DFT results

| Compound | Symmetry | Functional | Remark | Result |
|---|---|---|---|---|
| Pd5SnS | P4/mmm | DFT (PBEsol) | - | net magnetic moment 0.00 μB/formula unit |
| Nb4FeGe | P4/mcc | r2SCAN meta-GGA | - | total magnetic moment 0.00 μB/formula unit |
| Cd2MnZnTe4 | Cm | PBEsol+U | another spin order may be lower | total magnetic moment 5.00 μB per formula unit |
| GdGa2 | P6/mmm | HSEsol | other calculations of this phase find no net moment | total magnetic moment per formula unit 7.26 μB |
| BaS9 | P1 | r2SCAN meta-GGA | - | total spin moment per formula unit 0.00 μB |
| RuCo2Al | Fm-3m | DFT-LDA | - | net magnetic moment 3.68 μB/formula unit |
| Cr2Ru3Sn | P4/mmm | DFT (PBEsol) | another spin order may be lower | net magnetic moment 3.04 μB/formula unit |
| NbCo6Ag5 | Cmmm | HISS | another spin order may be lower | net magnetic moment per formula unit 10.18 μB |
| Mn8Ge | Fmmm | r2SCAN meta-GGA | the magnetic order is undecided | net magnetic moment per formula unit 0.00 μB |
| PdSn4Te4 | R3m | r²SCAN+rVV10 | - | magnetic moment 0.00 μB per formula unit |
| YFe12B6 | R-3m | r2SCAN meta-GGA | - | magnetic moment 25.85 μB per formula unit |
| Y2IrSe5 | C2/m | r²SCAN+rVV10 | - | magnetic moment per formula unit 0.00 μB |